Q: What does r²SCAN+rVV10 give for C₁₈H₁₆BrS₈ (#2)?
A: The field gradient Vzz (Br) is -1.75 ×10²¹ V/m², the field gradient's asymmetry (Br) is 0.91, the quadrupole coupling size (Br) is 13.1 MHz and the highest NQR line (Br) is 7.38 MHz.

Task: estimate the DFT-r2SCAN result for Ag₂IrCl₂F₄ (#2).
Answer: Curie Weiss temperature 1.3 K

Q: What does r²SCAN+D3(BJ) give for a freestanding sheet of scandium sesquiselenide (bilayer, parallel stacking, Se over Sc)?
A: The binding energy of the two layers is 0.289 J/m².

Task: estimate the DFT-r2SCAN result for La₃YSn₂ (#72).
Answer: site moments (Y) 0.49 μB and site moments (Sn) -0.03 μB

Q: What does DFT-r2SCAN give for Ti₂Te (#63)?
A: The reflectance (450 nm) is 51 %, the reflectance (550 nm) is 52 %, the reflectance (633 nm) is 54 % and the reflectance (650 nm) is 55 %.

Q: What does r²SCAN+rVV10 give for a freestanding sheet of TiMn₂S₆ (#12) (1 layer thick)?
A: The mean distance to the nearest neighbour is 2.346 Å, the height between the outermost atoms is 2.805 Å, the lattice constant a is 3.369 Å and the lattice constant b is 17.37 Å.

Q: What does SOGGA give for AuAg₂InSn₄ (#164)?
A: The density of states within about 0.2 eV of the Fermi level is 0.467 states/eV per atom.

Q: What does linear response in r²SCAN give for Zr₆CO₂ (#162)?
A: The electron-phonon coupling λ is 0.95.

Task: estimate the DFT-r2SCAN result for tantalum monoboride (#141).
Answer: shear modulus 216 GPa and Young's modulus 523 GPa

Q: What does r²SCAN+rVV10 give for KCl (100) grown on K₂PtCl₄ (001)?
A: The work of separation is 0.213 J/m², the shortest distance across is 3.03 Å and the interface dipole is 1.23 eV.

Task: estimate the r²SCAN+U result for BaVOF₄ (#43).
Answer: elastic constant (C11) 89.4 GPa, elastic constant (C12) 31.8 GPa, elastic constant (C13) 30.2 GPa, elastic constant (C22) 92.5 GPa, elastic constant (C23) 35.6 GPa and elastic constant (C33) 103 GPa

Q: What does DFT-HSE06 give for BaGa2O4 (I41/a)?
A: The mean electron mass is 0.33 m_e.

Q: What does PBEsol+DMFT at 600 K with a fixed double counting, paramagnetic give for Mn₂TiAl (#225) (double counting: fixed, bands: pbesol, kelvin: 600)?
A: The paramagnet's gap by DMFT is 0.0 eV, the mass enhancement by DMFT is 3.20, the electronic heat capacity coefficient γ by DMFT, per formula unit is 53.7 mJ/(mol K²), the paramagnet's largest lasting local moment along one axis by DMFT is 1.60 μB and the largest instantaneous local moment along one axis by DMFT is 2.48 μB.

Task: estimate the DFT-r2SCAN result for Zn₉Te₂SeC₉ (#189).
Answer: volume 13.8 Å³/atom

Q: What does DFT-r2SCAN give for La₃Pd₄Cu₂ (#12)?
A: The colour CIELAB (L*) is 75, the colour CIELAB (a*) is -5, the colour CIELAB (b*) is -1 and the colour CIELAB (C*) is 5.

Task: estimate the PET-OMat-S (machine-learned potential) result for SrPb₂Bi (#123) (-1.6% biaxial strain parallel to (110)).
Answer: lowest optical phonon at the zone centre (negative if imaginary) 28.48 cm⁻¹

Task: estimate the rev-vdW-DF2 result for copper dioxide (#166).
Answer: density of states within about 0.2 eV of the Fermi level 0.928 states/eV per atom, mean Fermi velocity 2.196 10⁵ m/s and energy relative to the Cmcm structure 8.09 meV/atom

Task: estimate the r²SCAN+rVV10 result for Cs2LaCuCl6 (Fm-3m).
Answer: mean Bader basin volume (Cs) 37.6 Å³, mean Bader basin volume (La) 20.2 Å³, mean Bader basin volume (Cu) 12.1 Å³ and mean Bader basin volume (Cl) 31.1 Å³

Task: estimate the TASK result for YbFCl (#129) (P = 12 GPa).
Answer: mean electron mass 0.44 m_e

Q: What does DFT-r2SCAN give for HfZrLi₂ (#99)?
A: The energy of formation is 0.10 eV/atom.

Task: estimate the r²SCAN + spin-orbit coupling result for La₃Ge₃Cl₂ (#12) (remark: The undoped crystal's own electrons and holes change the coefficient by 10 μV/K or more up to 10²¹ per cm³ at 300 K, up to 10²¹ at 600 K and up to 10²¹ at 900 K, and the second set's often at heavier doping and lower temperature too. Those values, of which some even have their sign reversed, hang on the overlap, and on giving electrons and holes the same relaxation time. r2SCAN can close a real gap. HSE06 gives these bands no gap).
Answer: undoped Seebeck coefficient (best conducting, 300 K) -15 μV/K, undoped Seebeck coefficient (best conducting, 600 K) -25 μV/K, undoped Seebeck coefficient (best conducting, 900 K) -35 μV/K, undoped Seebeck coefficient (second, 300 K) 9 μV/K, undoped Seebeck coefficient (second, 600 K) -2 μV/K and undoped Seebeck coefficient (second, 900 K) -22 μV/K

Q: What does r²SCAN+U give for yttrium orthochromite (#15)?
A: The net moment is 0.00 μB/atom.

Task: estimate the DFT-r2SCAN result for Ca₄MgAl₂Si₃O₁₄ (#1) (remark: signs depend on the cell's orientation).
Answer: piezoelectric strain coefficient (d31) 0.5 pC/N, piezoelectric strain coefficient (d32) 0.5 pC/N, piezoelectric strain coefficient (d33) 1.1 pC/N, piezoelectric strain coefficient (d34) -0.5 pC/N, piezoelectric strain coefficient (d35) -4.8 pC/N and piezoelectric strain coefficient (d36) 6.1 pC/N

Q: What does DFT-HSE06 give for sodium orthotantalate (#15)?
A: The theoretical band gap is 6.39 eV.

Q: What does DFT-r2SCAN give for ScMgIr₂ (#225)?
A: The bulk modulus is 169 GPa.

Q: What does r²SCAN+rVV10 give for the Mössbauer hyperfine parameters of 121Sb in Ti₃SbS₈ (#166)?
A: The isomer shift against InSb (Sb) is -1.44 mm/s, the quadrupole coupling (Sb) is 1.64 mm/s, the field gradient Vzz (Sb) is -3.74 ×10²¹ V/m² and the field gradient's asymmetry (Sb) is 0.01.

Task: estimate the the Boltzmann equation for a metal (r²SCAN, scaled by Ziman's formula, with PBEsol's spin-orbit correction) result for ScHf3 (Cmcm) (spin-orbit: if heavy).
Answer: phonon-limited resistivity at 77 K by Ziman's formula in r2SCAN, with any correction for spin-orbit coupling 7.37 μΩ cm

Task: estimate the r²SCAN+rVV10 result for MoB (001) grown on ZrS₂ (0001) (remark: this method failed a lab check: work of separation).
Answer: work of separation 1.01 J/m²

Q: What does r²SCAN with HSE06 band edges give for the point defect Va_Sr in KSrF₃ (#59) (remark: By its imaginary polar vibration the perfect crystal would distort at 0 K, and these numbers are for the undistorted form)?
A: The zero phonon line (electron capture at charge -1) is 6.59 eV, the relaxation energy (electron capture at charge -1) is 3.65 eV, the emission peak if radiative (electron capture at charge -1) is 2.94 eV and the emission width at 300 K (electron capture at charge -1) is 1.08 eV.

Task: estimate the DFT-PBEsol result for CaZrIr2 (P4/mmm).
Answer: phonon-limited resistivity at 300 K 4.7 μΩ cm

Q: What does r²SCAN+rVV10 give for C₁₂H₁₆Cu₂N₈ (#43)?
A: The field gradient Vzz (Cu) is 6.90 ×10²¹ V/m², the field gradient's asymmetry (Cu) is 0.86, the quadrupole coupling size (Cu) is 36.7 MHz and the highest NQR line (Cu) is 20.5 MHz.

Q: What does DFT-r2SCAN give for Cd2Ru(CN)6 (P-31m)?
A: The rms displacement at 298 K (N, c) is 0.129 Å and the rms displacement at 298 K (N, perpendicular to c) is 0.133 Å.